Calculated properties

AlAu$_{5}$Cu$_{2}$ in Pbam, No. 55
functional: r²SCAN
energy above the ground-state hull: 11 meV atom⁻¹
energy of cohesion: 3.71 eV per atom
electronic density of states at the Fermi level N(E$_{F}$): 0.28 per eV per atom
unrenormalised electronic heat capacity coefficient: 5.36 mJ/(mol K²)
density: 15.11 g/cc
formation energy per atom including spin-orbit coupling: -0.164 eV per atom

CrZn3 in I4/mmm
functional: r²SCAN
energy above the ground-state hull: 80 meV atom⁻¹
energy of cohesion: 1.98 eV per atom
electronic density of states at the Fermi level N(E$_{F}$): 0.32 per eV per atom
unrenormalised electronic heat capacity coefficient: 3.04 mJ/(mol K²)
density: 7.23 g/cc

PtNi$_{6}$Co$_{5}$ in Cmmm, No. 65
functional: r²SCAN
energy above the ground-state hull: 22 meV atom⁻¹
energy of cohesion: 4.80 eV per atom
electronic density of states at the Fermi level N(E$_{F}$): 0.71 per eV per atom
unrenormalised electronic heat capacity coefficient: 19.9 mJ/(mol K²)
density: 10.51 g/cc
formation energy per atom including spin-orbit coupling: -0.029 eV per atom

amorphous Ni83N17
functional: r²SCAN
remark: a learned potential made the glass; some cells are partly ordered
vibrational entropy at 300 K: 3.40 k_B per atom
ZPE: 45.4 meV atom⁻¹

La3CoSn in Pm-3m
functional: PBEsol+DMFT
Sommerfeld coefficient γ: 9.635 mJ/(mol K²)

SnFe$_{3}$ in P6$_{3}$/mmc, No. 194
functional: PBEsol+DMFT
Sommerfeld coefficient γ: 146.52 mJ/(mol K²)

CsWCl6 in C2/c
functional: r²SCAN+U+rVV10
vibrational contribution to the entropy at 50 K: 57.6 J/(mol K)
vibrational contribution to the entropy at 100 K: 130.4 J/(mol K)
vibrational contribution to the entropy at 200 K: 237.6 J/(mol K)
vibrational contribution to the entropy at 298 K: 309.6 J/(mol K)
vibrational contribution to the entropy at 600 K: 444.8 J/(mol K)
vibrational contribution to the entropy at 1000 K: 545.6 J/(mol K)

La2GaSe in Cmcm
functional: r²SCAN+rVV10
energy above the ground-state hull: 32 meV atom⁻¹
energy of cohesion: 5.02 eV per atom
electronic density of states at the Fermi level N(E$_{F}$): 0.56 per eV per atom
unrenormalised electronic heat capacity coefficient: 5.28 mJ/(mol K²)
density: 6.25 g/cc

Mo3Pt2N in P4132
functional: r²SCAN
energy above the ground-state hull: 3 meV atom⁻¹
energy of cohesion: 5.92 eV per atom
electronic density of states at the Fermi level N(E$_{F}$): 0.22 per eV per atom
unrenormalised electronic heat capacity coefficient: 3.06 mJ/(mol K²)
density: 14.29 g/cc
formation energy per atom including spin-orbit coupling: -0.407 eV per atom

CrMo$_{2}$VN$_{4}$ in P$\bar{6}$m2, No. 187, (11$\bar{2}$0) slab, film thickness 4.1 Å
functional: PBEsol+DMFT
Sommerfeld coefficient γ: 22.192 mJ/(mol K²)

AlCeCO in R$\bar{3}$m, No. 166
functional: r²SCAN
energy above the ground-state hull: 73 meV atom⁻¹
energy of cohesion: 6.16 eV per atom
electronic density of states at the Fermi level N(E$_{F}$): 0.35 per eV per atom
unrenormalised electronic heat capacity coefficient: 3.28 mJ/(mol K²)
density: 5.56 g/cc

Ga$_{2}$SrTe$_{4}$ in Cccm, No. 66
functional: r²SCAN+rVV10
C$_{V}$,m at 50 K: 85.4 J/(mol K)
C$_{V}$,m at 100 K: 135.8 J/(mol K)
C$_{V}$,m at 200 K: 162.4 J/(mol K)
C$_{V}$,m at 298 K: 168.7 J/(mol K)
C$_{V}$,m at 600 K: 172.9 J/(mol K)
C$_{V}$,m at 1000 K: 174.3 J/(mol K)

Sr2Pt4AgAs3 in P-4m2
functional: r²SCAN
energy above the ground-state hull: 98 meV atom⁻¹
energy of cohesion: 4.52 eV per atom
electronic density of states at the Fermi level N(E$_{F}$): 0.41 per eV per atom
unrenormalised electronic heat capacity coefficient: 9.7 mJ/(mol K²)
density: 10.58 g/cc
formation energy per atom including spin-orbit coupling: -0.712 eV per atom

MoSrPO$_{2}$ in P4/mmm, No. 123, under 12 GPa
functional: PBEsol+DMFT
Sommerfeld coefficient γ: 4.355 mJ/(mol K²)

PdMnSc$_{2}$ in P4/mmm, No. 123
functional: r²SCAN
energy above the ground-state hull: 50 meV atom⁻¹
energy of cohesion: 4.32 eV per atom
electronic density of states at the Fermi level N(E$_{F}$): 0.81 per eV per atom
unrenormalised electronic heat capacity coefficient: 7.60 mJ/(mol K²)
density: 5.66 g/cc

glassy TiO$_{2}$-Ta$_{2}$O$_{5}$-Al$_{2}$O$_{3}$ (20.8 mol% Ta$_{2}$O$_{5}$ and 13.4 mol% Al$_{2}$O$_{3}$, balance TiO$_{2}$)
functional: r²SCAN+rVV10
remark: a learned potential made the glass
vibrational entropy at 300 K: 2.10 k_B per atom
ZPE: 76.9 meV atom⁻¹